At the GGA-PBEsol level, LaPtGe [I41md] (compare: elements) shows a volume calculated with the PBEsol functional of 22.42 Å³ per atom and an E_f (PBEsol) of -1.089 eV atom⁻¹. At the r2SCAN+SOC level, holes in BaSr2MgSi2O8 [P-3m1] shows a peak relaxation-time-normalized power factor at 300 K of 19 ×10¹⁰ W/(m K² s), a peak relaxation-time-normalized power factor at 600 K of 30 ×10¹⁰ W/(m K² s) and a peak relaxation-time-normalized power factor at 900 K of 35 ×10¹⁰ W/(m K² s). According to r²SCAN, MnRhPtCu [F-43m] has a shortest Mn–Rh distance of 2.61 Å, a shortest Pt–Cu distance of 2.61 Å and a shortest Rh–Cu distance of 2.61 Å. At the HSE level, Ba3Sc2UO9 [P-3m1] shows a calculated bandgap energy of 3.52 eV.